Simulation summary

DFT-r2SCAN predicts that La6Si2Sb [Immm] has a magnetic moment of 2.42 μB per formula unit.